Computed values

PBE predicts that Fe3Co4Ni2Ga3 [P-3m1] (remark: another spin order may be lower) has a total spin moment of 14.18 μB/formula unit. PBEsol predicts that Ra3Bi4O12 [Cmmm] has a total magnetic moment of 0.00 μB/formula unit. PBEsol predicts that TiCu2F8 [P-3m1] has a net moment of 0.49 μB/formula unit. PBEsol predicts that Ti2Mn2Rh2AlGe [P-4m2] (remark: another spin order may be lower) has a net magnetic moment of 0.77 μB per formula unit. r2SCAN predicts that ScReSi [Pnma] has a net magnetic moment of 0.00 μB per formula unit. r2SCAN+rVV10 gives Li4H3 [P-3m1] a net magnetic moment of 0.00 μB per formula unit. HSE12 gives GdNi4Sn [Cmmm] (remark: another spin order may be lower) a net moment per formula unit of 9.83 μB. HLE16 predicts that Ca2RuAuO6 [R3] (remark: another spin order may be lower) has a magnetic moment of 1.0 μB/formula unit. r2SCAN predicts that SrYbZn2O4 [P21/c] (remark: the magnetic order is undecided) has a total magnetic moment of 0.21 μB/formula unit. r2SCAN predicts that CdSbSe2I [C2/m] has a net magnetic moment of 0.00 μB per formula unit. r2SCAN gives KNaB10C2 [P4/nmm] a net magnetic moment of 0.00 μB per formula unit. rev-vdW-DF2 gives GeCOF6 [P1] a magnetic moment of 0.00 μB per formula unit. PBEsol+SOC predicts that SrIrCo [Imma] (remark: other calculations of this phase find no net moment) has a total magnetic moment of 1.54 μB/formula unit. r2SCAN+rVV10 gives NaPrS2 [R-3m] (remark: another spin order may be lower) a net magnetic moment of 2.0 μB per formula unit. r2SCAN predicts that NaGdSe2 [R-3m] (remark: other calculations of this phase find no net moment) has a total magnetic moment of 7.0 μB/formula unit. r2SCAN+rVV10 predicts that Ni2MnTe6 [P-31m] has a total magnetic moment per formula unit of 3.14 μB. LDA (VWN) predicts that YUBi2 [P4/mmm] (remark: another spin order may be lower) has a magnetic moment of 2.67 μB/formula unit. r2SCAN+rVV10 gives Hg3Cd4O6(OH)Cl [P21/c] a total magnetic moment per formula unit of 0.00 μ_B. r2SCAN predicts that Ca3Fe2O5I2 [I4/mmm] has a net magnetic moment of 0.00 μB per formula unit. r2SCAN+rVV10 gives Cu2Zn2Ge3I12 [P-1] a magnetic moment per formula unit of 0.00 μB. HSE06 gives TmAgTe2 [P-3m1] (remark: 4f moments left out) a total spin moment of 0.00 μB per formula unit. PBEsol predicts that TiMnN [I-4m2] (remark: another spin order may be lower) has a net moment per formula unit of 2.60 μB. r2SCAN predicts that PtSn2S6 [P-31m] has a total magnetic moment of 0.00 μB/formula unit. r2SCAN predicts that BiCrO4 [I41/amd] has a net magnetic moment of 1.00 μB per formula unit. r2SCAN predicts that PdNi4 [C2/m] (remark: another spin order may be lower) has a magnetic moment per formula unit of 3.48 μB. r2SCAN gives FeCo4Pd4Pt [Pmm2] (remark: another spin order may be lower) a magnetic moment of 12.96 μB per formula unit. r2SCAN+rVV10 predicts that KBiAs [C2/m] has a net moment of 0.00 μB/formula unit. r2SCAN+rVV10 predicts that Sr4LaO(BO3)3 [Cm] has a net magnetic moment of 0.00 μB/formula unit. r2SCAN+U predicts that NiAlBO4 [Imma] has a net moment per formula unit of 0.00 μB. HSE06 predicts that GeBPO6 [P1] has a magnetic moment of 0.00 μB per formula unit. PBE predicts that CsSr4Pt2Ag2 [Immm] has a net moment per formula unit of 0.00 μB. r2SCAN+U gives pyrochlore Lu2V2O7 a net magnetic moment of 2.00 μB/formula unit.